compound; symmetry; case; method; result
tetragonal Pd₅Ag₂Zn; I4/mmm; -; r2SCAN meta-GGA; average volume per atom 15 A^3/atom
tetragonal SrAl₄Sb₂O₁₂; I4/m; electrons in the conduction band; HSE06 + SOC; "900 K Seebeck coefficient when doped to 1e+18 carriers per cubic centimeter -528 μV K⁻¹; 900 K Seebeck coefficient when doped to 1e+19 carriers per cubic centimeter -332 μV K⁻¹; 900 K Seebeck coefficient when doped to 1e+20 carriers per cubic centimeter -151 μV K⁻¹"